Calculated properties

Calculations on Mn2CoMg (F-43m) with MACE-MPA-0 (machine-learned potential) (remark: not the ground state) yield a unit cell volume of 210.6 Å³ and a number of formula units Z of 4.